{"compound": "La₂AuZn₄Si₃", "space_group": "P4̄m2, no. 115", "method": "r²SCAN", "bare plasma frequency ωpl [eV]": 3.27, "Fermi-surface rms average of vF [×10⁵ m/s]": 5.94, "ρ0λ product [×10⁻¹⁶ Ω m²]": 30.9, "minimum unscreened plasma frequency [eV]": 1.29, "maximum plasma frequency [eV]": 3.90, "ρ0λ along the best axis [×10⁻¹⁶ Ω m²]": 22.5}
{"compound": "Mg₃Al₄", "space_group": "R3̄m, no. 166", "method": "r²SCAN", "bare plasma frequency ωpl [eV]": 7.56, "Fermi-surface rms average of vF [×10⁵ m/s]": 11.5, "ρ0λ product [×10⁻¹⁶ Ω m²]": 10.3, "minimum unscreened plasma frequency [eV]": 6.75, "maximum plasma frequency [eV]": 7.93, "ρ0λ along the best axis [×10⁻¹⁶ Ω m²]": 9.53}
{"compound": "Ca₈PdAu₅", "space_group": "I4̄, no. 82", "method": "r²SCAN", "bare plasma frequency ωpl [eV]": 2.86, "Fermi-surface rms average of vF [×10⁵ m/s]": 3.65, "ρ0λ product [×10⁻¹⁶ Ω m²]": 24.0, "minimum unscreened plasma frequency [eV]": 2.70, "maximum plasma frequency [eV]": 2.93, "ρ0λ along the best axis [×10⁻¹⁶ Ω m²]": 23.1}
{"compound": "Y₃Mg₃Pd₂Al", "space_group": "P6̄2m, no. 189", "method": "r²SCAN", "bare plasma frequency ωpl [eV]": 3.76, "Fermi-surface rms average of vF [×10⁵ m/s]": 3.92, "ρ0λ product [×10⁻¹⁶ Ω m²]": 15.4, "minimum unscreened plasma frequency [eV]": 2.51, "maximum plasma frequency [eV]": 5.45, "ρ0λ along the best axis [×10⁻¹⁶ Ω m²]": 7.76}
{"compound": "Mg₂VPd₈", "space_group": "C2/m, no. 12", "method": "r²SCAN", "bare plasma frequency ωpl [eV]": 2.54, "Fermi-surface rms average of vF [×10⁵ m/s]": 2.60, "ρ0λ product [×10⁻¹⁶ Ω m²]": 23.0, "minimum unscreened plasma frequency [eV]": 2.30, "maximum plasma frequency [eV]": 2.81, "ρ0λ along the best axis [×10⁻¹⁶ Ω m²]": 19.0}
{"compound": "SrRh₂SiP", "space_group": "I4mm, no. 107", "method": "r²SCAN", "bare plasma frequency ωpl [eV]": 3.61, "Fermi-surface rms average of vF [×10⁵ m/s]": 4.23, "ρ0λ product [×10⁻¹⁶ Ω m²]": 16.9, "minimum unscreened plasma frequency [eV]": 3.52, "maximum plasma frequency [eV]": 3.77, "ρ0λ along the best axis [×10⁻¹⁶ Ω m²]": 16.6}
{"compound": "CaSnSb2", "space_group": "I4/mcm", "method": "r²SCAN+rVV10", "bare plasma frequency ωpl [eV]": 2.09, "Fermi-surface rms average of vF [×10⁵ m/s]": 4.76, "ρ0λ product [×10⁻¹⁶ Ω m²]": 59.5, "minimum unscreened plasma frequency [eV]": 2.03, "maximum plasma frequency [eV]": 2.22, "ρ0λ along the best axis [×10⁻¹⁶ Ω m²]": 57.3}
{"compound": "V₄FeGaC₂", "space_group": "P6̄m2, no. 187", "method": "r²SCAN", "bare plasma frequency ωpl [eV]": 2.68, "Fermi-surface rms average of vF [×10⁵ m/s]": 2.56, "ρ0λ product [×10⁻¹⁶ Ω m²]": 20.5, "minimum unscreened plasma frequency [eV]": 1.63, "maximum plasma frequency [eV]": 3.07, "ρ0λ along the best axis [×10⁻¹⁶ Ω m²]": 15.9}